{"compound": "orthorhombic RhAgF4", "space_group": "Cmmm", "method": "optB88-vdW", "calculated direct band gap [eV]": 0.696}
{"compound": "AuGe2S2", "space_group": "C2/m", "method": "r2SCAN+rVV10", "real part of the dielectric function at 633 nm": 11, "imaginary part of the dielectric function at 633 nm": 9.9}
{"compound": "Ti2Co2SiGe", "space_group": "P21/m", "system": "2 + 2 superlattice", "method": "rSCAN", "remark": "doubtful: it includes the strain energy of another functional's geometry", "formation energy per atom [eV per atom]": -0.68}
{"compound": "orthorhombic PbTl2BeTe4", "space_group": "Fmm2", "method": "HSE06", "calculated band gap [eV]": 0.00}
{"compound": "keutschite (Cu2AgAsS4)", "method": "r2SCAN+SOC", "remark": "The undoped crystal's own electrons and holes change the coefficient by 10 μV/K or more up to 10¹⁹ per cm³ at 600 K and up to 10²⁰ at 900 K, and the second set's often at heavier doping and lower temperature too. Those values hang on the gap, and on giving electrons and holes the same relaxation time. r2SCAN usually makes a gap too narrow. HSE06 gives these bands a gap of 1.21 eV", "intrinsic a-axis thermopower at 300 K [μV/K]": -389, "intrinsic a-axis thermopower at 600 K [μV/K]": -113, "intrinsic a-axis thermopower at 900 K [μV/K]": -38, "undoped c-axis Seebeck coefficient at 300 K [μV/K]": -394, "undoped c-axis Seebeck coefficient at 600 K [μV/K]": -88, "undoped c-axis Seebeck coefficient at 900 K [μV/K]": 35}
{"compound": "YHfPt6", "space_group": "Amm2", "method": "MACE-MPA-0 (machine-learned potential)", "formation energy per atom [eV per atom]": -1.07}
{"compound": "Ti2RhPt", "space_group": "P4/mmm", "method": "GAM", "calculated band gap [eV]": 0.00}
{"compound": "monoclinic Ti3NbC2", "space_group": "Pm", "method": "HSE06", "average volume per atom [Å³/atom]": 13.2}
{"compound": "monoclinic CaGeBr4", "space_group": "C2", "method": "r2SCAN+rVV10", "minimum germanium–bromine bond distance d_min [Å]": 2.64, "minimum calcium–bromine bond distance d_min [Å]": 2.87}
{"compound": "monoclinic CrCuSrS3", "space_group": "P2_1/m", "system": "at 300 K", "method": "r2SCAN", "third-order anharmonic force in classically sampled thermal configurations as a percent of the harmonic force": 19, "percentage of the inverse lifetime of heat-carrying phonons due to four-phonon collisions": 9, "coherence contribution to lattice thermal conductivity in percent": 7}
{"compound": "triclinic C8H11NO2S", "space_group": "P-1", "method": "r2SCAN+rVV10", "energy above the hull (EAH) [meV/atom]": 178, "atomization energy per atom [eV per atom]": 4.62, "ρ_calc [g cm⁻³]": 1.49}
{"compound": "orthorhombic FeTlBr3", "space_group": "Pnma", "method": "r2SCAN+U+rVV10", "rms vibrational amplitude of thallium along a single axis at T = 0 K [Å]": 0.047, "rms vibrational amplitude of iron along a single axis at T = 0 K [Å]": 0.052, "rms vibrational amplitude of bromine along a single axis at T = 0 K [Å]": 0.049}
{"compound": "YTeBr", "space_group": "P4/nmm", "method": "PET-OMat-S+D3(BJ) (machine-learned potential)", "softest optical mode frequency at q = 0 (negative if unstable) [cm⁻¹]": 72.33, "orientation-averaged phonon thermal conductivity at 300 K [W/mK]": 2.277, "lattice thermal conductivity perpendicular to the c axis at 300 K [W/mK]": 2.501, "lattice thermal conductivity parallel to c (300 K) [W/mK]": 1.829, "direction-averaged lattice contribution to the thermal conductivity at 300 K with every element isotopically pure [W/mK]": 2.289}
{"compound": "monoclinic Yb3NdS6", "space_group": "P2_1/m", "system": "at 600 K", "method": "r2SCAN+rVV10", "remark": "metallic, and in good metals electrons carry most of the heat; the lattice part leaves out scattering by electrons, so may be too high", "grain-interior phonon thermal conductivity parallel to a at 100 nm grain size [W/mK]": 1.2, "b-axis lattice thermal conductivity of a single 100 nm grain [W/mK]": 1.9, "intragrain lattice thermal conductivity along c for a grain size of 100 nm [W/mK]": 0.92}
{"compound": "tetragonal TaRhSr2O6", "space_group": "I4/m", "system": "Ta_Rh center", "method": "r2SCAN with HSE06 band edges", "remark": "further charges may be stable", "ZPL position for hole capture by a center of charge +1 [eV]": 2.65, "E_rel (h⁺ capture at q = +1) [eV]": 0.82, "average phonon energy ⟨ħω⟩ for hole trapping at a defect of charge +1 [meV]": 80, "S (Huang–Rhys, lower bound) for h⁺ capture at q = +1": 10.3, "classical hole capture barrier (q = +1) [eV]": 1.02, "luminescence peak if a centre of charge +1 captures a hole radiatively [eV]": 1.83}
{"compound": "Ni", "space_group": "Fm-3m", "system": "+1.5% biaxial strain in the (110) plane, other dimensions held", "method": "SevenNet-0 (machine-learned potential)", "strain energy [meV/atom]": 7.516, "average in-plane stress (tensile positive) [GPa]": 7.166}